We ran PBEsol+DMFT on ZrTiTa12W2 (space group Fm-3) and found that its electronic specific heat coefficient is 26.58 mJ/(mol K²).
We ran PBEsol+DMFT on VPt₅ (space group No. 123) and found that its electronic specific heat coefficient is 21.180 mJ/(mol K²).
We ran PBEsol+DMFT on RhCuTe₄ (space group No. 10) and found that its electronic specific heat coefficient is 4.890 mJ/(mol K²).
When VPd3Pt3 (space group P63/m) is calculated with r2SCAN meta-GGA, the ΔE_hull is 27 meV per atom, the cohesion energy is 5.14 eV/atom, the DOS at E_F is 0.71 per eV per atom, the Sommerfeld parameter γ from the bare DOS at E_F is 11.69 mJ/(mol K²), the D_calc is 15.39 g/cm³ and the ΔH_f (incl. SOC) is -0.278 eV/atom.
We ran r2SCAN+U on Sr₂MnCmO₆ (space group No. 14) and found that its ΔE_hull is 54 meV per atom, its DOS at E_F is 0.31 per eV per atom, its Sommerfeld parameter γ from the bare DOS at E_F is 0.88 ×10⁻⁴ k_B/K per atom, its D_calc is 7.14 g/cm³, its total magnetic moment is 9 μB per formula unit and its ΔH_f (incl. SOC) is -2.830 eV/atom.
We ran PBEsol+DMFT on TiNi2 (space group Fd-3m) and found that its electronic specific heat coefficient is 11.499 mJ/(mol K²).
When AgCuNiF₆ (space group No. 163) is calculated with r2SCAN+U, the molar heat capacity at constant volume at 50 K is 40.5 J/(mol K), the molar heat capacity at constant volume at 100 K is 96.3 J/(mol K), the molar heat capacity at constant volume at 200 K is 166.5 J/(mol K), the molar heat capacity at constant volume at 298 K is 193.5 J/(mol K), the molar heat capacity at constant volume at 600 K is 216.0 J/(mol K) and the molar heat capacity at constant volume at 1000 K is 221.4 J/(mol K).
When a (001) slab of ErTiGe (about 8 Å thick, with yttrium in place of the outermost erbium) is calculated with PBEsol+DMFT, the electronic specific heat coefficient is 8.148 mJ/(mol K²).